DFT-r2SCAN run on Ga4Al2Bi (C2/m) finished: electron occupation of the 6s subshell per bismuth atom = 1.8, Bi 6s-band center vs. E_F (occupied states) = -10.43 eV, electron occupation of the 6p subshell per bismuth atom = 2.7, Bi 6p-band center vs. E_F (occupied states) = -3.09 eV
r2SCAN+rVV10 run on NbAt2Cl2 (Immm) finished: electron occupation of the 4d subshell per niobium atom = 3.9, electron occupation of the 6p subshell per astatine atom = 5.0, VBM-referenced center of mass of the occupied At 6p partial DOS = -1.97 eV, electron occupation of the 3p subshell per chlorine atom = 5.3, VBM-referenced center of mass of the occupied Cl 3p partial DOS = -3.24 eV
DFT-r2SCAN run on CaZnSn (P63/mmc, hexagonal) finished: average partial charge on calcium by Bader partitioning = 1.41 e, average partial charge on zinc by Bader partitioning = -0.23 e, average partial charge on tin by Bader partitioning = -1.18 e
DFT-r2SCAN run on YSc5Mg6 (Immm) finished: modulus of rigidity (G) = 31.5 GPa, elastic modulus = 78.1 GPa, Poisson ratio = 0.24, mass per unit volume = 2.64 g/cc, bulk modulus of elasticity = 50.2 GPa, universal anisotropy = 3.1
DFT-r2SCAN run on MgAg2In2 (P-3m1, trigonal) finished: unscreened Drude plasma frequency ħω_p = 5.74 eV, minimum unscreened plasma energy over polarizations = 5.44 eV, first (lowest) plasmon energy = 10.19 eV, plasmonic quality factor −ε_1/ε_2 at 633 nm = 0.02, solar absorptance α_s (opaque) = 35 %, VLT (10 nm film) = 10 %
DFT-r2SCAN run on Ba2GdO4 (I4/mmm, tetragonal) finished: 5d-projected local density of states at the Fermi level per eV per barium atom = 0.093, 5d-projected local density of states at the Fermi level per eV per gadolinium atom = 0.029, 4f-projected local density of states at the Fermi level per eV per gadolinium atom = 0.49, 2p-projected local density of states at the Fermi level per eV per oxygen atom = 0.90
DFT-r2SCAN run on Co8Ir15Zn9 (P-6m2) finished: maximum local magnetic moment = 2.13 Bohr magnetons, magnetisation μ_0M = 0.00 T, absolute value of the spin polarization at E_F = 0.00 %, E(lowest non-FM order) − E(FM) = -5 meV per magnetic atom
DFT-r2SCAN run on Y5AgS8 (I-4) finished: stiffness matrix element C11 = 119 GPa, stiffness matrix element C12 = 23.2 GPa, stiffness matrix element C13 = 45.7 GPa, stiffness matrix element C33 = 153 GPa, stiffness matrix element C44 = 32.9 GPa, stiffness matrix element C66 = 11.0 GPa
DFT-r2SCAN run on MgFe4Al8 (I4/mmm, tetragonal) finished: Fe–Al nearest-neighbor distance = 2.50 Å, Mg–Al nearest-neighbor distance = 2.87 Å
r2SCAN+rVV10 run on SrIn2UCl8 (Pmmm, orthorhombic) finished: average electron effective mass = 9.50 m0
DFT-HSE06 run on MgHf2S4 (C2/m, monoclinic), (001) surface plane, d_slab = 16.4 Å finished: electron work function = 5.08 eV
r2SCAN+rVV10 run on Cs2SrPaSe4 (P2/m, monoclinic) finished: energy above hull (E_hull) = 0.0 meV atom⁻¹, cohesive energy = 4.48 eV atom⁻¹, mass per unit volume = 5.35 g/cc, SOC-corrected formation energy = -1.830 eV atom⁻¹
DFT-r2SCAN run on V2Ru3Ge2 (R3m) finished: bulk modulus B_0 = 229 GPa
DFT-r2SCAN run on Ca3Mn2O7 (I4/mmm, tetragonal) finished: mass per unit volume = 4.31 g/cc, energy relative to the most stable decomposition products = 18 meV atom⁻¹, cohesive energy = 5.44 eV atom⁻¹
DFT-r2SCAN run on Ta3VRu2 (Cmmm, orthorhombic) finished: reflectance at 450 nm = 57 %, reflectance at 550 nm = 58 %, reflectance at 633 nm = 62 %, reflectance at 650 nm = 62 %
DFT-r2SCAN run on BaCa2MgAu4 (R-3m, rhombohedral) finished: free-carrier plasma frequency = 3.57 eV, root-mean-square Fermi velocity = 4.71 ×10⁵ m/s, ρ_0 × λ = 19.4 ×10⁻¹⁶ Ω m², smallest principal plasma frequency = 3.42 eV, highest plasma frequency ω_p in any direction = 3.64 eV, resistivity–mean free path product along the best axis = 18.7 ×10⁻¹⁶ Ω m²
r2SCAN+U run on Ni5GeO4(BO3)2 (Pmc21) finished: effective density of states in the valence band at room temperature = 3.3e+20 cm⁻³, splitting between the top valence band and the next same-spin band = 0.00 eV, energy separation between the spin-up and spin-down valence-band maxima = 0.70 eV
DFT-PBEsol run on Ca2BiF (P21/c, monoclinic) finished: polycrystalline transverse sound velocity = 2.123 km s⁻¹, θ_D from elastic constants = 238.5 K
DFT-r2SCAN run on CaCr2Al20 (Fd-3m, cubic) finished: 1D u_rms(Ca) at 298 K = 0.083 Å, 1D u_rms(Cr) at 298 K = 0.067 Å, 1D u_rms(Al) at 298 K = 0.092 Å
DFT-r2SCAN run on Bi2ZnO6 (P-31m, trigonal) finished: 1D u_rms(Bi) at 298 K = 0.074 Å, 1D u_rms(Zn) at 298 K = 0.098 Å, 1D u_rms(O) at 298 K = 0.087 Å
DFT-r2SCAN run on Ga3AlN4 (I-42m, tetragonal) finished: a = 4.472 Å, c lattice constant = 8.936 Å, mass per unit volume = 5.430 g/cc, mean nearest-neighbor separation = 1.912 Å, shortest N–neighbor distance in the first coordination shell = 1.887 Å, maximum first-shell N–neighbour separation r_max = 1.956 Å
r2SCAN+rVV10 run on C14H14FeO7 (P21, monoclinic) finished: electron occupation of the 3d subshell per iron atom = 6.8, VBM-referenced center of mass of the occupied Fe 3d partial DOS = -1.54 eV, electron occupation of the 1s subshell per hydrogen atom = 0.7, VBM-referenced center of mass of the occupied H 1s partial DOS = -4.85 eV, electron occupation of the 2p subshell per carbon atom = 2.6, VBM-referenced center of mass of the occupied C 2p partial DOS = -4.92 eV
r2SCAN+rVV10 run on C30H26F8N4O2 (P-1, triclinic) finished: electron occupation of the 2p subshell per carbon atom = 2.7, VBM-referenced center of mass of the occupied C 2p partial DOS = -5.04 eV, electron occupation of the 1s subshell per hydrogen atom = 0.7, VBM-referenced center of mass of the occupied H 1s partial DOS = -5.74 eV, electron occupation of the 2p subshell per oxygen atom = 4.8, VBM-referenced center of mass of the occupied O 2p partial DOS = -3.89 eV
DFT-r2SCAN run on calcium nitride hydride (Ca2NH) (R-3m, rhombohedral) finished: mass per unit volume = 2.48 g/cc, energy relative to the most stable decomposition products = -49 meV atom⁻¹, cohesive energy = 3.77 eV atom⁻¹